VCrPt₄ in Pmmm, orthorhombic | r2SCAN (remark: doubtful; another spin order may be lower) | net moment per formula unit: 1.45 μB
LiCaCl₃ in R3c, rhombohedral | r2SCAN0 | total spin moment: 0.00 μB per formula unit
HfPdGe in P6̄2m, hexagonal | r2SCAN | net moment per formula unit: 0.00 μB
Fe₅Sn in P3̄m1, trigonal | PBEsol | total magnetic moment per formula unit: 11.15 μB
Ag₁₂Mo₄O₁₇ in P2/m, monoclinic | r2SCAN+U | net moment per formula unit: 0.00 μB
CaGaC3 in R-3m | r2SCAN | net magnetic moment: 0.00 μB per formula unit
LiAg₃Se₂ in P3̄m1, trigonal | r2SCAN+D4 | magnetic moment: 0.00 μB per formula unit
Mn₂Pd₄InBi in C2/m, monoclinic | r2SCAN (remark: another spin order may be lower) | total spin moment: 9.09 μB/formula unit
TbSc₂ZrP₄ in I4/mmm, tetragonal | r2SCAN (remark: 4f moments left out) | total spin moment per formula unit: 0.00 μB
Zr₂Fe in Cmcm, orthorhombic | r2SCAN (remark: another spin order may be lower) | magnetic moment: 0.82 μB/formula unit
Ca4FePtO8 in Cmmm | HSE06 (remark: another spin order may be lower) | net magnetic moment: 4.00 μB/formula unit
PtZrSe₄ in R3̄m, rhombohedral | r2SCAN+rVV10 | net moment: 0.00 μB/formula unit
CrV₅(PO₄)₆ in P1, triclinic | r2SCAN+U | total magnetic moment: 1.00 μB per formula unit
FeCo₂Mn in Pmmm, orthorhombic | PBEsol (remark: another spin order may be lower) | magnetic moment: 2.60 μB/formula unit
NaMn3B2O9 in C2/m | r2SCAN (remark: the magnetic order is undecided) | total magnetic moment: 8.00 μB/formula unit
Li₆TiI₈ in R3̄m, rhombohedral | r2SCAN+U+rVV10 | magnetic moment: 0.00 μB per formula unit
TlCuPaTe₄ in P2₁/m, monoclinic | r2SCAN+rVV10 | total spin moment: 0.00 μB per formula unit
YB in Cmcm, orthorhombic | r2SCAN+rVV10 | total magnetic moment: 0.00 μB per formula unit
FeCoNi in I4mm, tetragonal | PBEsol | net moment: 4.80 μB/formula unit
BaCO3 in R-3c | PBE0 | magnetic moment: 0.00 μB per formula unit
V₂BeC₂ in R3̄m, rhombohedral | r2SCAN | magnetic moment: 0.00 μB/formula unit
tetragonal CsHF2 in I4/mcm | PBE | total spin moment: 0.00 μB/formula unit
Ra2MgMoO6 in R-3m | r2SCAN+rVV10 | total spin moment: 0.00 μB per formula unit
Cu₂MoO₅ in C2/m, monoclinic | r2SCAN | total spin moment per formula unit: 0.00 μB